Simulation summary

Pu2ClF6 (Immm) by r²SCAN+U → absorptive part of the interband relative permittivity at 0.5 eV 0.01, absorptive part of the interband relative permittivity at 0.75 eV 0.01, absorptive part of the interband relative permittivity at 1 eV 0.07, absorptive part of the interband relative permittivity at 1.25 eV 0.06, absorptive part of the interband relative permittivity at 1.5 eV 0.05, absorptive part of the interband relative permittivity at 2 eV 0.33
beta-ditantalum hydride (#21) by r²SCAN → absorptive part of the interband relative permittivity at 3 eV 16, absorptive part of the interband relative permittivity at 5 eV 16
monoclinic IrS₂SeY₄ (#10) by r²SCAN → absorptive part of the interband relative permittivity at 3 eV 6.8, absorptive part of the interband relative permittivity at 5 eV 8.1
monoclinic platinum indium germanide PtInGe (#12) by r²SCAN → absorptive part of the interband relative permittivity at 3 eV 18, absorptive part of the interband relative permittivity at 5 eV 8.0
orthorhombic magnesium palladium phosphide Mg₅Pd₆P (#65) by r²SCAN → absorptive part of the interband relative permittivity at 0.5 eV 88, absorptive part of the interband relative permittivity at 0.75 eV 45, absorptive part of the interband relative permittivity at 1 eV 28, absorptive part of the interband relative permittivity at 1.25 eV 17, absorptive part of the interband relative permittivity at 1.5 eV 14, absorptive part of the interband relative permittivity at 2 eV 10
tetragonal Ni-Zn compound Ni₃Zn₅ (#139) by r²SCAN → absorptive part of the interband relative permittivity at 0.5 eV 130, absorptive part of the interband relative permittivity at 0.75 eV 83, absorptive part of the interband relative permittivity at 1 eV 32, absorptive part of the interband relative permittivity at 1.25 eV 18, absorptive part of the interband relative permittivity at 1.5 eV 15, absorptive part of the interband relative permittivity at 2 eV 11
SrPt2AlSn (P4/nmm) by r²SCAN → absorptive part of the interband relative permittivity at 3 eV 6.8, absorptive part of the interband relative permittivity at 5 eV 6.3
tetragonal Sc-Ir compound ScIr₃ (#139) by r²SCAN → absorptive part of the interband relative permittivity at 3 eV 18, absorptive part of the interband relative permittivity at 5 eV 11
Ti2Ta3Si4 (P21/c) by r²SCAN → absorptive part of the interband relative permittivity at 3 eV 14, absorptive part of the interband relative permittivity at 5 eV 11
hexagonal Sc-Co-Ga compound Sc₃CoGa₅ (#189) by r²SCAN → absorptive part of the interband relative permittivity at 3 eV 19, absorptive part of the interband relative permittivity at 5 eV 11
Ca4Cu2Zn3 (C2/m) by r²SCAN → absorptive part of the interband relative permittivity at 3 eV 3.9, absorptive part of the interband relative permittivity at 5 eV 3.3
monoclinic Pd-Ag-Bi compound Pd₅Ag₂Bi₂ (#12) by r²SCAN → absorptive part of the interband relative permittivity at 3 eV 11, absorptive part of the interband relative permittivity at 5 eV 6.3
tetragonal Mg-Ag-In compound MgAgIn₂ (#139) by r²SCAN → absorptive part of the interband relative permittivity at 0.5 eV 141, absorptive part of the interband relative permittivity at 0.75 eV 81, absorptive part of the interband relative permittivity at 1 eV 57, absorptive part of the interband relative permittivity at 1.25 eV 45, absorptive part of the interband relative permittivity at 1.5 eV 33, absorptive part of the interband relative permittivity at 2 eV 18
orthorhombic Sc-Mg-Pd compound Sc₃Mg₂Pd (#65) by r²SCAN → absorptive part of the interband relative permittivity at 3 eV 6.8, absorptive part of the interband relative permittivity at 5 eV 7.9
V5GaB2 (I4/mcm) by r²SCAN → absorptive part of the interband relative permittivity at 3 eV 19, absorptive part of the interband relative permittivity at 5 eV 10
orthorhombic magnesium palladium phosphide MgPd₄P₂ (#65) by r²SCAN → absorptive part of the interband relative permittivity at 3 eV 11, absorptive part of the interband relative permittivity at 5 eV 5.6